Q: What does PBE+D3(BJ) give for AlVO2Se2 (P-6m2)?
A: The magnetic moment per formula unit is 0.44 μB.

Task: estimate the DFT-r2SCAN result for Co<sub>3</sub>Fe<sub>5</sub> (Cmmm).
Answer: magnetic moment per formula unit 19.11 μB

Q: What does DFT-PBE give for PtFe<sub>2</sub>Mn (P3m1) (remark: doubtful; another spin order may be lower)?
A: The magnetic moment per formula unit is 8.37 μB.

Task: estimate the DFT-PBEsol result for Co<sub>2</sub>AlTi (P4/mmm) (remark: another spin order may be lower).
Answer: magnetic moment per formula unit 0.70 μB

Q: What does DFT (LDA) give for orthorhombic BaSm2CuO5 (Pnma) (remark: in its own antiferromagnetic order; 4f moments left out)?
A: The magnetic moment per formula unit is 0.00 μB.

Task: estimate the r2SCAN+rVV10 result for Rb<sub>3</sub>SeS<sub>2</sub> (P31m).
Answer: magnetic moment per formula unit 0.00 μB

Task: estimate the DFT-r2SCAN result for V<sub>2</sub>Y<sub>2</sub>O<sub>7</sub> (C2/m) (remark: another spin order may be lower).
Answer: magnetic moment per formula unit 2.00 μB

Task: estimate the DFT-r2SCAN result for AlRuO3 (R32).
Answer: magnetic moment per formula unit 0.00 μB

Q: What does PBEsol+SOC give for Fe<sub>3</sub>N (P6<sub>3</sub>22)?
A: The magnetic moment per formula unit is 6.13 μB.

Q: What does DFT-r2SCAN give for Fe2CoZn7O10 (P1) (remark: another spin order may be lower)?
A: The magnetic moment per formula unit is 3.0 μB.

Task: estimate the DFT (LDA) result for Al<sub>3</sub>Co<sub>4</sub>V (P4/mmm).
Answer: magnetic moment per formula unit 0.00 μB

Task: estimate the LDA+U result for Mn<sub>3</sub>NiLi<sub>2</sub>O<sub>8</sub> (R-3m) (remark: not the ground state).
Answer: magnetic moment per formula unit 11.00 μB

Task: estimate the r2SCANh result for ZnLi<sub>2</sub>O<sub>2</sub> (I-4).
Answer: magnetic moment per formula unit 0.00 μB

Q: What does DFT-r2SCAN give for InTi<sub>5</sub>C<sub>4</sub> (R-3m)?
A: The magnetic moment per formula unit is 0.00 μB.

Q: What does DFT-r2SCAN give for Y3Mg2Os (Cmmm)?
A: The magnetic moment per formula unit is 0.00 μB.

Task: estimate the DFT-r2SCAN result for Ag<sub>2</sub>GeO<sub>4</sub> (Fddd).
Answer: magnetic moment per formula unit 0.00 μB

Task: estimate the r2SCAN+rVV10 result for Zr2AlN (P63/mmc).
Answer: magnetic moment per formula unit 0.00 μB

Task: estimate the DFT-r2SCAN result for CuAuS (Cmcm).
Answer: magnetic moment per formula unit 0.00 μB

Task: estimate the r2SCAN+rVV10 result for GdSeI (Pmmn).
Answer: magnetic moment per formula unit 0.00 μB

Q: What does DFT-r2SCAN give for Nb<sub>3</sub>RhSe<sub>6</sub> (P6<sub>3</sub>22)?
A: The magnetic moment per formula unit is 0.00 μB.

Task: estimate the DFT-PBE result for K2IrAs2 (Amm2).
Answer: magnetic moment per formula unit 0.00 μB

Q: What does DFT-HSE06 give for Ti<sub>7</sub>La<sub>8</sub>Sb<sub>8</sub>SiO<sub>48</sub> (P312)?
A: The magnetic moment per formula unit is 0.00 μB.

Task: estimate the revTPSS result for KAg2PS4 (I-42m).
Answer: magnetic moment per formula unit 0.00 μB

Task: estimate the DFT-PBE result for ZnWZr (Imma).
Answer: magnetic moment per formula unit 0.00 μB

Q: What does DFT-HSE06 give for cubic Na6CoF8 (Fm-3m) (remark: the magnetic order is undecided)?
A: The magnetic moment per formula unit is 0.00 μB.

Q: What does r2SCAN+U give for rhombohedral Na3CoGa3O8 (R-3m)?
A: The magnetic moment per formula unit is 1.00 μB.

Task: estimate the DFT-r2SCAN result for MgRb<sub>3</sub>H<sub>5</sub> (P4/mmm).
Answer: magnetic moment per formula unit 0.00 μB

Q: What does OFR2 give for Pt<sub>2</sub>VGe (I4/mmm) (remark: not the ground state)?
A: The magnetic moment per formula unit is 1.29 μB.

Q: What does r2SCAN+rVV10 give for PbPt<sub>2</sub>La<sub>2</sub> (P4/mbm)?
A: The magnetic moment per formula unit is 0.00 μB.

Task: estimate the DFT-r2SCAN result for Al<sub>3</sub>FeMn<sub>2</sub> (P4/mmm).
Answer: magnetic moment per formula unit 2.98 μB

Task: estimate the DFT-r2SCAN result for Mn<sub>3</sub>Nb<sub>2</sub>Si (R-3m) (remark: another spin order may be lower).
Answer: magnetic moment per formula unit 4.22 μB

Task: estimate the r2SCAN+U result for InMoF6 (R-3) (remark: the magnetic order is undecided).
Answer: magnetic moment per formula unit 3.00 μB